r²SCAN+rVV10 run on KHC2O4 (P21/c, #14) finished: mean Bader effective charge Q_B of K = 0.89 e, mean Bader effective charge Q_B of H = 0.66 e, mean Bader effective charge Q_B of C = 1.74 e, mean Bader effective charge Q_B of O = -1.26 e
HSE06+D3 run on SiH4 (I-43m, #217), (111) biaxial strain, ε = -1.6% (remark: doubtful) finished: m_h* (harmonic average over directions) = 1.386 m_e
DFT-r2SCAN run on Ba2SrMoO6 (I4/m, #87) (remark: has imaginary modes) finished: phonon ω_min (imaginary modes negative) = -23 cm⁻¹, maximum phonon frequency = 785 cm⁻¹
r²SCAN+rVV10 run on R-3 CaSnO3(01-12) on Fm-3m CaF2(110) finished: ideal work of separation (W_sep) = 1.09 J/m², shortest distance across the interface = 2.06 Å, dipole-induced potential shift at the interface = 0.71 eV
DFT-r2SCAN run on Zr2Cu2Be15 (R-3m, #166) finished: magnetic moment = 0.00 Bohr magnetons per atom
DFT-r2SCAN run on Ta3Nb3Au (P-1, #2) finished: intraband plasma frequency = 2.80 eV, RMS Fermi velocity = 2.49 ×10⁵ m/s, interconnect figure of merit ρλ = 17.1 ×10⁻¹⁶ Ω m², lowest plasma frequency ω_p = 2.53 eV, maximum plasma energy ħω_p = 2.98 eV, resistivity scaling figure of merit ρλ for the best axis = 15.5 ×10⁻¹⁶ Ω m²
DFT-HSE06 run on MgGe0.625Ti0.375O3 (R-3, #148), disordered solid solution finished: theoretical band-gap energy = 5.34 eV
HSE06+SOC run on TeO2 (P-1), electrons finished: largest ratio of power factor to scattering time at room temperature = 18 ×10¹⁰ W/(m K² s), largest ratio of power factor to scattering time at 600 K = 31 ×10¹⁰ W/(m K² s), largest ratio of power factor to scattering time at 900 K = 37 ×10¹⁰ W/(m K² s)